{"formula": "Ba3Cr2O6", "sg": "R-3c", "xc": "r²SCAN", "paramagnetic Curie–Weiss temperature [K]": -263}